{"formula": "CoFe", "sg": "#65", "xc": "PBE", "total spin moment per formula unit [μB]": 4.34}
{"formula": "Co2NiAl", "sg": "#123", "xc": "HSE06", "remark": "doubtful: it relaxed to a cell whose proportions differ from the given one's by over 8%; other calculations of this phase find no net moment", "total spin moment per formula unit [μB]": 3.34}